DFT results

formula & space group & case & theory & result \\
\hline
orthorhombic Ti$_{2}$SrO$_{5}$ & #59 & temperature: 300 & Boltzmann equation in r2SCAN & mean lattice thermal conductivity at 300 K by the Boltzmann equation in r2SCAN 7.03 W/(m K); lattice thermal conductivity in r2SCAN at 300 K in the worst direction 4.26 W/(m K); ratio of the lattice thermal conductivity in r2SCAN at 300 K in the best direction to that in the worst 2.5; mean width of the phonons, as a share of their frequency, in r2SCAN at 300 K 1.6 %; share of the lattice thermal conductivity that is tunnelling between modes at 300 K by the Boltzmann equation in r2SCAN 4.96 % \\
tetragonal Sn$_{4}$SrTe$_{5}$ & #79 & temperature: 300 & Boltzmann equation in r2SCAN+rVV10 & mean lattice thermal conductivity at 300 K by the Boltzmann equation in r2SCAN 0.99 W/(m K); lattice thermal conductivity in its worst direction at 300 K by the Boltzmann equation in r2SCAN 0.90 W/(m K); ratio of the best direction's lattice thermal conductivity to the worst's at 300 K by the Boltzmann equation in r2SCAN 1.31; mean width of the phonons, as a share of their frequency, at 300 K by the Boltzmann equation in r2SCAN 7.33 %; share of the lattice thermal conductivity that is tunnelling between modes at 300 K by the Boltzmann equation in r2SCAN 34.93 % \\